DFT results

SevenNet-l3i5 (machine-learned potential) run on Sn3Ge2Si (P3m1) finished: unit-cell volume = 172.7 Å³, number of formula units Z = 1, volume per atom = 28.79 Å³
DFT (r2SCAN) run on RbCsMgBrCl3 (I4mm) finished: volume of the conventional unit cell (14 atoms) = 441.1 Å³, volume per atom = 31.51 Å³
DFT (LDA) run on ScLaAgCu (F-43m) finished: cell volume = 335.0 Å³, number of formula units Z = 4
DFT-PBEsol run on TaCoNi2Al4 (P4/mmm) finished: cell volume V (8 atoms) = 103.6 Å³